Simulation summary

According to PBEsol, tetragonal Cu4 Nb1 [I4/m] has a cell volume (10 atoms) of 126.5 Å³ and a volume per atom of 12.65 Å³.

According to r2SCAN+rVV10, La2Pd2O7 [Fd-3m] has a cell volume of 1150 Å³ and a number of formula units Z of 8.

At the r2SCAN level, rhombohedral As2 Au3 Rb3 [R-3m] shows a volume of the conventional unit cell (hexagonal axes, 24 atoms) of 729.1 Å³.

According to vdW-DF, CAsF5N2OS2 [P21/c] has a cell volume of 748.4 Å³ and a number of atoms in the cell of 48.